Simulation summary

Task: estimate the PET-OMat-S (machine-learned potential) result for monoclinic C₄H₁₄Cl₂CoN₂O₆ [P2₁/c, no. 14].
Answer: unit-cell volume 632.4 Å³ and number of atoms in the cell 58